First-principles data

Compound  Symmetry  Theory  Volume of the conventional unit cell (hexagonal axes, 12 atoms) [Å³]
GaAlNP  R3m  PBE  191.3